Simulation summary

Within r²SCAN, Ca2LaAg2 (P4/mbm) is found to have a Bader partial charge averaged over Ca sites of 1.30 e, a Bader partial charge averaged over La sites of 0.54 e and a Bader partial charge averaged over Ag sites of -1.57 e. Within r²SCAN, Al₃Si₉O₃N₁₃ (P6₃/m) is found to have a magnetization M of 0.00 μB/atom. Within r2SCAN+rVV10, SrGe₂F₆ (C2/m) is found to have a mean atomic volume of 16.0 Å³/atom. Mg₂Rh₃Ge (P-3m1) was studied in r²SCAN, where its worst-axis resistivity scaling figure of merit ρ0 × λ equals 22.8 ×10⁻¹⁶ Ω m². Ta₂IrCo₅ (Amm2) was studied in HISS, where its mean atomic volume equals 12.0 Å³/atom. Within r2SCAN+rVV10 shifted to the HSE06 gap, Ca₃P₂ (Ia-3) is found to have a linear absorption coefficient (direct transitions, 589 nm) of 0.00 per μm and a limiting efficiency of a 0.5-micrometre-thick solar cell based on the direct absorption spectrum of 8.8 %. Within r²SCAN, Mg₈Pd₂In₃ (Cmmm) is found to have a Pd-site Vzz of 3.43 ×10²¹ V/m², a Pd quadrupolar asymmetry parameter ηQ of 0.92, a magnitude of the Pd quadrupole coupling constant of 54.7 MHz and a highest ν_NQR(Pd) of 14.7 MHz. Within r²SCAN, Nb₁₂Bi₃Sb (Pmmm) is found to have an ε2^inter(3 eV) of 23 and an ε2^inter(5 eV) of 9.4. Within r2SCAN+rVV10 shifted to the HSE06 gap, C₂₄H₃₀Ho₂O₁₈P₆ (P-1) is found to have a n (λ = 589 nm, E at 28° to c) of 1.62, a real part of the refractive index at 589 nm with the electric field 54° off the b axis of 1.72 and an index of refraction at 589 nm along another principal axis inclined at 54° to b of 1.83. SrPuO₄ (R-3m) was studied in LDA+U, where its maximum site-projected spin moment equals 2.498 Bohr magnetons. Within r2SCAN with HSE06 band edges, a Ba vacancy defect (v_Ba) in BaBi₂B₄O₁₀ (P2₁/c) (Δμ at the growth limit of lowest defect ΔHf) (remark: further charges may be stable) is found to have a formation energy with the Fermi level at midgap of 1.09 eV. Within r2SCAN+rVV10, BaCaLa2Te4 (P2/m) is found to have a Ba-site Vzz of 1.07 ×10²¹ V/m², a Ba quadrupolar asymmetry parameter ηQ of 0.68, a magnitude of the Ba quadrupole coupling constant of 6.09 MHz, a highest ν_NQR(Ba) of 3.27 MHz, a Ca-site Vzz of 0.11 ×10²¹ V/m² and a Ca quadrupolar asymmetry parameter ηQ of 0.87.